Calculated properties

[PET-OMat-S (machine-learned potential)] monoclinic Cd3SnS4 (Pm, #6): mean atomic volume = 27.5 Å³/atom
[PBEsol] chalcopyrite ZnSiAs2 (I-42d): mean atomic volume = 21.4 Å³/atom
[mBEEF] GaAlPBi (P-4m2): mean atomic volume = 25.7 Å³/atom
[LDA] TiGaSi (Cmcm): mean atomic volume = 14.3 Å³/atom